- defect chalcopyrite HgIn2Te4: r²SCAN+rVV10 phonon cut-off frequency ν_max 184 cm^-1, highest Γ-point LO phonon wavenumber 184 cm^-1, arithmetic mean of the phonon frequencies 100 cm^-1, Debye temperature from the mean phonon frequency 192 K, widest gap in the phonon density of states 14 cm^-1, vibrational energy at 0 K 18.6 meV/atom
- AlSiSe3 [P-31m]: r²SCAN+rVV10 phonon cut-off frequency ν_max 577 cm^-1, arithmetic mean of the phonon frequencies 215 cm^-1, Debye temperature from the mean phonon frequency 413 K, widest gap in the phonon density of states 116 cm^-1, vibrational energy at 0 K 40.1 meV/atom, specific heat c_v at 298 K 0.382 kJ/(kg K)
- theta-AlF3: DFT-r2SCAN phonon cut-off frequency ν_max 822 cm^-1, highest Γ-point LO phonon wavenumber 822 cm^-1, arithmetic mean of the phonon frequencies 383 cm^-1, Debye temperature from the mean phonon frequency 734 K, widest gap in the phonon density of states 0 cm^-1, vibrational energy at 0 K 71.2 meV/atom
- V3OF5 [C2/m]: r²SCAN+U (remark: may be too low, without LO-TO splitting) phonon cut-off frequency ν_max 532 cm^-1
- Cu2BeGeTe4 [I-4]: r²SCAN+rVV10 phonon cut-off frequency ν_max 458 cm^-1, highest Γ-point LO phonon wavenumber 451 cm^-1, arithmetic mean of the phonon frequencies 169 cm^-1, Debye temperature from the mean phonon frequency 324 K, widest gap in the phonon density of states 185 cm^-1, vibrational energy at 0 K 31.4 meV/atom
- Zn2AlO2N [Cmc2_1]: DFT-r2SCAN phonon cut-off frequency ν_max 852 cm^-1, highest Γ-point LO phonon wavenumber 852 cm^-1, arithmetic mean of the phonon frequencies 391 cm^-1, Debye temperature from the mean phonon frequency 750 K, widest gap in the phonon density of states 41 cm^-1, vibrational energy at 0 K 72.7 meV/atom
- Y3Au3Bi4 [I-43d]: r²SCAN+rVV10 phonon cut-off frequency ν_max 154 cm^-1, arithmetic mean of the phonon frequencies 96 cm^-1, Debye temperature from the mean phonon frequency 183 K, widest gap in the phonon density of states 8 cm^-1, vibrational energy at 0 K 17.8 meV/atom, specific heat c_v at 298 K 0.144 kJ/(kg K)
- Sc3ZrO6 [P2_1/m]: DFT-r2SCAN (remark: may be too low, without LO-TO splitting) phonon cut-off frequency ν_max 650 cm^-1
- Sr3P4 [Fdd2]: r²SCAN+rVV10 phonon cut-off frequency ν_max 412 cm^-1, highest Γ-point LO phonon wavenumber 412 cm^-1, arithmetic mean of the phonon frequencies 186 cm^-1, Debye temperature from the mean phonon frequency 357 K, widest gap in the phonon density of states 76 cm^-1, vibrational energy at 0 K 34.6 meV/atom
- Ca2CdSb2 [Pnma]: r²SCAN+rVV10 phonon cut-off frequency ν_max 238 cm^-1, highest Γ-point LO phonon wavenumber 238 cm^-1, arithmetic mean of the phonon frequencies 121 cm^-1, Debye temperature from the mean phonon frequency 233 K, widest gap in the phonon density of states 0 cm^-1, vibrational energy at 0 K 22.5 meV/atom
- Nb3Se4 [P6_3/m]: DFT-r2SCAN phonon cut-off frequency ν_max 296 cm^-1, arithmetic mean of the phonon frequencies 179 cm^-1, Debye temperature from the mean phonon frequency 343 K, widest gap in the phonon density of states 0 cm^-1, vibrational energy at 0 K 33.2 meV/atom, specific heat c_v at 298 K 0.274 kJ/(kg K)
- beta-TaON [P21/c]: DFT-r2SCAN phonon cut-off frequency ν_max 863 cm^-1, arithmetic mean of the phonon frequencies 419 cm^-1, Debye temperature from the mean phonon frequency 803 K, widest gap in the phonon density of states 0 cm^-1, vibrational energy at 0 K 77.8 meV/atom, specific heat c_v at 298 K 0.250 kJ/(kg K)
- BiAsO3 [P2_1/c]: DFT-r2SCAN phonon cut-off frequency ν_max 790 cm^-1, highest Γ-point LO phonon wavenumber 790 cm^-1, arithmetic mean of the phonon frequencies 303 cm^-1, Debye temperature from the mean phonon frequency 581 K, widest gap in the phonon density of states 58 cm^-1, vibrational energy at 0 K 56.3 meV/atom
- RhSi [P2_1/c]: DFT-r2SCAN (remark: may be too low, without LO-TO splitting) phonon cut-off frequency ν_max 463 cm^-1
- CsSmZnTe3 [Cmcm]: r²SCAN+rVV10 phonon cut-off frequency ν_max 194 cm^-1, highest Γ-point LO phonon wavenumber 194 cm^-1, arithmetic mean of the phonon frequencies 95 cm^-1, Debye temperature from the mean phonon frequency 181 K, widest gap in the phonon density of states 0 cm^-1, vibrational energy at 0 K 17.6 meV/atom
- BaSrMgSbP [Cmc2_1]: r²SCAN+rVV10 phonon cut-off frequency ν_max 316 cm^-1, highest Γ-point LO phonon wavenumber 316 cm^-1, arithmetic mean of the phonon frequencies 146 cm^-1, Debye temperature from the mean phonon frequency 279 K, widest gap in the phonon density of states 7 cm^-1, vibrational energy at 0 K 27.1 meV/atom